DFT results

| compound | space group | case | method | remark | result |
|---|---|---|---|---|---|
| Ba5Sb4 | Cmce, #64 | C-on-Sb substitution, site 8f at 0 0.11 0.61 | HSE06 | - | ε(0/-) − Ev 0.52 eV; Ec − ε(0/-) 0.21 eV |
| Cu2HgSiTe2S2 | C2, #5 | N-on-Te substitution | HSE06 | - | ε(0/-) − Ev 0.02 eV; Ec − ε(0/-) 0.99 eV |
| LiInSe2 (lithium indium diselenide) | Pna21, #33 | In interstitial | r²SCAN+rVV10 with HSE06 band edges | - | ε(+/-) − Ev 2.35 eV; Ec − ε(+/-) 0.31 eV |
| MoTeO6 | R-3, #148 | Mo interstitial | HSE06 | - | ε(6+/5+) − Ev 1.90 eV; Ec − ε(6+/5+) 0.97 eV |
| CsOH (cesium hydroxide) | Pnma, #62 | H interstitial | DD-RSH-CAM | - | ε(+/-) − Ev 5.61 eV; Ec − ε(+/-) 2.16 eV |
| fergusonite yttrium tantalate | C2/c, #15 | vacancy on the O sublattice, site 8f at 0.24 0.47 0.21 | DD-RSH-CAM | - | ε(-/2-) − Ev 6.63 eV; Ec − ε(-/2-) 0.35 eV |
| CdS (cadmium sulfide) | P63mc, #186 | H interstitial | r²SCAN+rVV10 with HSE06 band edges | - | ε(+/-) − Ev 1.94 eV; Ec − ε(+/-) 0.23 eV |
| Ag2MgSiS4 | I-4 | Mg on Ag's site, site 2a at 0 0 0 | r²SCAN with HSE06 band edges | - | ε(+/0) − Ev 2.87 eV; Ec − ε(+/0) 0.06 eV |
| Ca2NF (calcium nitride fluoride) | Fd-3m, #227 | Mn-on-Ca substitution | r²SCAN with HSE06 band edges | - | ε(3+/2+) − Ev 0.01 eV; Ec − ε(3+/2+) 2.99 eV; ε(2+/+) − Ev 1.30 eV; Ec − ε(2+/+) 1.70 eV; ε(+/0) − Ev 1.65 eV; Ec − ε(+/0) 1.35 eV |
| La2S3 | Pnma | Ca on La's site, site 4c at 0.14 0.25 0.2 | r²SCAN+rVV10 with HSE06 band edges | further charges may be stable | ε(+/-) − Ev 0.37 eV; Ec − ε(+/-) 1.36 eV |
| PbIBr | Pnma | O on I's site | HSE06 | further charges may be stable | ε(0/-) − Ev 0.50 eV; Ec − ε(0/-) 2.76 eV |
| LaCuSe2 | P21/c, #14 | N-on-Se substitution, site 4e at 0.09 0.72 0.5 | HSE06 | - | ε(0/-) − Ev 0.02 eV; Ec − ε(0/-) 1.71 eV |